First-principles data

The (101̄0) surface of In₃Se [#166] (6.8 Å thin film) was studied in HSE06, where its calculated energy band gap equals 0.00 eV.

Cr₆PdGa [#200] was studied in r2SCAN, where its calculated energy band gap equals 0.00 eV.

Within DD-r²SCANH with spin-orbit coupling, spinel zinc indate is found to have a calculated energy band gap of 3.92 eV.

Within LDA, GaAl2P2Sb [I-4m2] (-3.6% uniaxial strain along [001], other dimensions held) is found to have a calculated energy band gap of 0.79 eV.

MgWN₂ [#194] (ε_biax = +1% in the (0001) plane) was studied in HSE06, where its calculated energy band gap equals 1.34 eV.

TlPdTc₂O₈ [#2] was studied in r2SCAN, where its calculated energy band gap equals 0.56 eV.

La2ScTiO6 [P21/c] was studied in HSEsol, where its calculated energy band gap equals 1.98 eV.

Within r2SCAN, Sc₁₂C₅S [#12] is found to have a calculated energy band gap of 0.00 eV.